Computed values

La2MgNi4Si3 (P-4m2) / r²SCAN / plasma frequency 3.75 eV / RMS Fermi velocity 4.17 ×10⁵ m/s / ρλ 15.3 ×10⁻¹⁶ Ω m² / lowest free-carrier plasma energy 2.59 eV / ω_p,max 4.21 eV / figure of merit ρλ along the optimal transport axis 12.3 ×10⁻¹⁶ Ω m²
Ag2ZnGa8 (C2/m) / r²SCAN / plasma frequency 5.77 eV / RMS Fermi velocity 9.09 ×10⁵ m/s / ρλ 14.3 ×10⁻¹⁶ Ω m² / lowest free-carrier plasma energy 5.06 eV / ω_p,max 6.47 eV / figure of merit ρλ along the optimal transport axis 11.5 ×10⁻¹⁶ Ω m²